Computed values

According to r2SCAN, LaPd4Cu2 in I4/mmm has an energy above the ground-state hull of 75 meV/atom, an atomization energy per atom of 4.47 eV/atom, a Fermi-level density of states of 0.38 per eV per atom, a band value of the electronic specific heat coefficient of 6.23 mJ/(mol K²) and a crystallographic density Dx of 9.92 g/cm^3.

At the r2SCAN level, Ce3Ni13B2 in P6/mmm, no. 191 shows an energy above the ground-state hull of 10 meV/atom, an atomization energy per atom of 5.09 eV/atom, a Fermi-level density of states of 0.89 per eV per atom, a band value of the electronic specific heat coefficient of 37.6 mJ/(mol K²) and a crystallographic density Dx of 8.75 g/cm^3.

According to r2SCAN, Hf4N3 in R3m has an energy above the ground-state hull of 53 meV/atom, an atomization energy per atom of 7.33 eV/atom, a Fermi-level density of states of 0.38 per eV per atom, a band value of the electronic specific heat coefficient of 6.23 mJ/(mol K²), a crystallographic density Dx of 13.55 g/cm^3 and a DFT+SOC formation energy of -1.642 eV/atom.

According to r2SCAN, MoCrB2 in I-4m2, no. 119 has an energy above the ground-state hull of 16 meV/atom, an atomization energy per atom of 5.83 eV/atom, a Fermi-level density of states of 0.30 per eV per atom, a band value of the electronic specific heat coefficient of 2.84 mJ/(mol K²) and a crystallographic density Dx of 7.45 g/cm^3.

At the r2SCAN level, PdPtGe4 in Pnc2 shows an energy above the ground-state hull of 84 meV/atom, an atomization energy per atom of 4.44 eV/atom, a Fermi-level density of states of 0.25 per eV per atom, a band value of the electronic specific heat coefficient of 3.60 mJ/(mol K²), a crystallographic density Dx of 9.10 g/cm^3 and a DFT+SOC formation energy of -0.218 eV/atom.

According to r2SCAN, Cu3ZnGa in Cmcm, no. 63 has an energy above the ground-state hull of 55 meV/atom, an atomization energy per atom of 3.26 eV/atom, a Fermi-level density of states of 0.28 per eV per atom, a band value of the electronic specific heat coefficient of 3.35 mJ/(mol K²) and a crystallographic density Dx of 8.38 g/cm^3.

According to r2SCAN, Zn4GaSn in F-43m, no. 216 has an energy above the ground-state hull of 169 meV/atom, an atomization energy per atom of 1.83 eV/atom, a Fermi-level density of states of 0.33 per eV per atom, a band value of the electronic specific heat coefficient of 4.68 mJ/(mol K²), a crystallographic density Dx of 7.15 g/cm^3 and a DFT+SOC formation energy of 0.171 eV/atom.

At the r2SCAN level, YPtAsO in P4/nmm, no. 129 shows an energy above the ground-state hull of 190 meV/atom, an atomization energy per atom of 5.83 eV/atom, a Fermi-level density of states of 0.37 per eV per atom, a band value of the electronic specific heat coefficient of 3.52 mJ/(mol K²), a crystallographic density Dx of 9.22 g/cm^3 and a DFT+SOC formation energy of -1.939 eV/atom.

According to r2SCAN+rVV10, Ba4SrLa3Te8 in R-3m, no. 166 has an energy above the ground-state hull of 28 meV/atom, an atomization energy per atom of 4.70 eV/atom, a Fermi-level density of states of 0.43 per eV per atom, a band value of the electronic specific heat coefficient of 16.2 mJ/(mol K²), a crystallographic density Dx of 5.65 g/cm^3 and a DFT+SOC formation energy of -1.969 eV/atom.

At the r2SCAN level, Sc4Co3 in R-3m, no. 166 shows an energy above the ground-state hull of 108 meV/atom, an atomization energy per atom of 4.47 eV/atom, a Fermi-level density of states of 0.35 per eV per atom, a band value of the electronic specific heat coefficient of 5.74 mJ/(mol K²) and a crystallographic density Dx of 4.93 g/cm^3.

According to r2SCAN, La2Ni4PdAs3 in P-4m2, no. 115 has an energy above the ground-state hull of 64 meV/atom, an atomization energy per atom of 4.74 eV/atom, a Fermi-level density of states of 0.65 per eV per atom, a band value of the electronic specific heat coefficient of 15.3 mJ/(mol K²) and a crystallographic density Dx of 8.25 g/cm^3.

According to r2SCAN, MgNbCo2 in Fm-3m has an energy above the ground-state hull of 12 meV/atom, an atomization energy per atom of 4.45 eV/atom, a Fermi-level density of states of 0.35 per eV per atom, a band value of the electronic specific heat coefficient of 3.28 mJ/(mol K²) and a crystallographic density Dx of 7.00 g/cm^3.